DFT results

We ran PET-OMat-S (machine-learned potential) on copper zinc silicon sulfide (space group #7) (+2% strain along the [100] axis, no transverse cell relaxation) and found that its total energy per atom referenced to zero strain is 3.403 meV per atom and its σ_uniaxial (tensile > 0) is 2.953 GPa. We ran LDA on ordered Ba0.75Sr0.25Mg (space group #123) (+1.5% strain applied along the [001] axis) (remark: doubtful) and found that its total energy per atom referenced to zero strain is 0.372 meV per atom. We ran r²SCAN on AgCuSc2Se4 (space group I-42m) (-0.75% uniaxial strain along [001]) and found that its total energy per atom referenced to zero strain is 0.099 meV per atom and its σ_uniaxial (tensile > 0) is -0.163 GPa. When Hf3Zr3PtSb2 (space group P-62m) (+2% biaxial strain in the (0001) plane) is calculated with r²SCAN (remark: doubtful), the total energy per atom referenced to zero strain is 12.63 meV per atom. We ran PET-OMat-S (machine-learned potential) on silver aluminate (space group #194) (applied [11-20]–[1-100] shear of +2.4%) and found that its total energy per atom referenced to zero strain is 2.108 meV per atom and its shear stress is 2.467 GPa. We ran AM05 on ordered Mg0.75Hg0.25Te (space group #215) (-1.5% strain applied along the [001] axis) and found that its total energy per atom referenced to zero strain is 0.452 meV per atom and its σ_uniaxial (tensile > 0) is -0.285 GPa. We ran PET-MAD-S 1.6 (machine-learned potential) on Pb3Ba (space group #166) (+0.75% strain applied along the [0001] axis) and found that its total energy per atom referenced to zero strain is 0.263 meV per atom and its σ_uniaxial (tensile > 0) is 0.335 GPa. When Ga2In2N3As (space group #156) (-1.6% strain applied along the [0001] axis) is calculated with PET-OMAD-S (machine-learned potential), the total energy per atom referenced to zero strain is 2.001 meV per atom and the σ_uniaxial (tensile > 0) is -2.530 GPa.